Computed values

Calculations on Rh vacancy migration in Rh (metallic rhodium) (path: the easiest) with r2SCAN on a learned potential's paths yield an activation barrier for hopping of 1.92 eV.
Calculations on conduction-band electrons in rhombohedral Tl₂O (thallous oxide) (R-3m) with HSE06 with spin–orbit coupling yield a Seebeck coefficient at 300 K and a carrier concentration of 1e+18 cm⁻³ of -450 μV K⁻¹, a Seebeck coefficient at 300 K and a carrier concentration of 1e+19 cm⁻³ of -255 μV K⁻¹, a Seebeck coefficient at 300 K and a carrier concentration of 1e+20 cm⁻³ of -91 μV K⁻¹ and a Seebeck coefficient at 300 K and a carrier concentration of 1e+21 cm⁻³ of -27 μV K⁻¹.
Calculations on F substituting for O (FO) in rhombohedral Mg₂HfZrO₆ (magnesium hafnium zirconium oxide) (R3) with the study of a defect in HSE06 (with r2SCAN's lattice and size correction) yield an impurity donor depth below the bottom of the conduction band with the HSE06 hybrid functional of 0.76 eV, a HSE06 acceptor ionisation energy of the defect, measured from the top of the valence band of 6.39 eV and a deepest defect transition level measured from the nearer of the VBM and CBM (HSE06) of 0.76 eV.
With DFT (r2SCAN), we obtain for orthorhombic intermetallic Pd₂Au (Immm) a D_calc of 14.4 g/cm3.
Calculations on tetragonal Sr₃Sc₂Cu₂O₅Se₂ (I4/mmm) with DFT (LDA) yield a m_e* of 0.27 m₀.
With DFT (r2SCAN), we obtain for Zr substituting for Y (ZrY) in monoclinic YCuS₂ (yttrium copper sulfide) (P2₁/c) (1 in 8) a net spin magnetization integrated over the cell of 1 Bohr magnetons and a largest local magnetic moment (spin contribution) of 0.504 Bohr magnetons.
Calculations on orthorhombic Ba₃CaTe₄ (barium calcium telluride) (Cmmm) with TASK yield a calculated band gap of 2.8 eV.
With r2SCAN+rVV10, we obtain for triclinic C₁₄H₃₀N₈O₄Pt (P-1) a m_e* of 1.60 m₀.
Calculations on trigonal KNaUF₆ (potassium sodium uranium fluoride) (P-3) with r2SCAN+U yield an average volume per atom of 14 A^3/atom.
With DFT (r2SCAN), we obtain for Ir3Si (I4/mcm) an rms vibrational amplitude of iridium in the c direction at 298 K of 0.060 Å, a r.m.s. amplitude of thermal vibration of Ir transverse to the c-axis at T = 298 K of 0.053 Å, an rms vibrational amplitude of silicon in the c direction at 298 K of 0.057 Å and a r.m.s. amplitude of thermal vibration of Si transverse to the c-axis at T = 298 K of 0.084 Å.
With PBE+D3, we obtain for C15 HoRh₂ an enthalpy of formation of -0.7 eV atom⁻¹.
Calculations on tetragonal BeZn₄S₅ (beryllium zinc sulfide) (I-4m2) with SOGGA yield a calculated E_g (direct) of 2.514 eV.
Calculations on BaTe2O6 (Cmcm) (at 600 K) with DFT (r2SCAN) yield a phonon frequency below which 50% of the heat is carried for a grain size of 100 nm of 150 cm-1 and a phonon frequency below which 90% of the heat is carried for a grain size of 100 nm of 519 cm-1.
Calculations on Mn substituting for Bi (MnBi) in monoclinic AcBi₃S₆ (actinium bismuth sulfide) (P2₁/m) (site 2e at 0.34 0.25 0.9) with r2SCAN+rVV10 with HSE06 band edges (remark: further charges may be stable) yield a zero-phonon line for electron capture in charge state 0 of 1.23 eV, a relaxation energy E_rel (electron capture, initial charge 0) of 0.50 eV, an avg. phonon energy (e⁻ capture at q = 0) of 28 meV, a lower bound to the Huang-Rhys S factor for electron capture at a centre in charge state 0 of 17.7, a classical electron capture barrier for charge state 0 of 0.27 eV and a peak photon energy emitted if electron capture by the 0 charge state is radiative of 0.74 eV.
Calculations on rhombohedral intermetallic Au₂PdSn (R3m) with DFT-PBEsol yield an average volume per atom of 20 A^3/atom.
Calculations on Ti2VPt (P4/mmm) with DFT (r2SCAN) yield an average volume per atom of 15 A^3/atom.
With DFT (r2SCAN), we obtain for trigonal LiGeSbSe₃ (P3m1) a Ge–Se nearest-neighbor distance of 2.69 Å, a Li–Se nearest-neighbor distance of 2.76 Å and a Sb–Se nearest-neighbor distance of 2.85 Å.
Calculations on monoclinic Pb₅Bi₁₇O₂₃(PO₄)₅ (Cm) with r2SCAN shifted to the HSE06 gap yield a refractive index n along [100] at λ = 589 nm of 2.24, a refractive index n_b at 589 nm of 2.26 and a refractive index along c* at a wavelength of 589 nm of 2.26.
Calculations on tetragonal CsAuCl3 perovskite (I4/mmm) with PBE+D3 yield an a of 7.427 Å and a c lattice constant of 10.955 Å. Measurements on it find a = 7.49, c = 10.87 Å (tetragonal perovskite superlattice).
With DFT (r2SCAN), we obtain for monoclinic GdRuO₄ (gadolinium ruthenium oxide) (C2/c) a total magnetic moment per atom of 0.0 Bohr magnetons per atom.
With DFT (r2SCAN), we obtain for tetragonal Y₄GaS₃ (yttrium gallium sulfide) (I4/mmm) (remark: metallic, and in good metals electrons carry most of the heat) a K/μ of 1.51, a longitudinal speed of sound of 5.72 km/s, a v_t of 3.39 km/s, an average sound velocity of 3.75 km/s, a Debye temperature (Θ_D) of 397 K and a κ_min of 0.88 W/(m·K).
Calculations on orthorhombic Gd₂Co₃Si₅ (gadolinium cobalt silicide) (Ibam) with DFT (r2SCAN) yield a slope of ln(magnetic moment) vs. ln(volume) of 0.25 and a K of 144 GPa.
With hybrid DFT (HSE06), we obtain for KPb2NpCl8 (P2/m) a calculated band gap of 3.0 eV.
With r2SCAN+U and HSE06, we obtain for NiPtF6 (P-31c) an ω_LO,max of 644 cm-1.